Compound	Space group	Functional	Static refractive index n(0)	High-frequency dielectric constant	Index of refraction at 589 nm	Long-wavelength Δn	589 nm birefringence	Optical absorption edge at 1 μm⁻¹ (direct transitions only) [eV]
RbGdTe₂	R3̄m	r2SCAN+rVV10 shifted to the HSE06 gap	2.48	6.17	2.84	0.166	0.389	2.27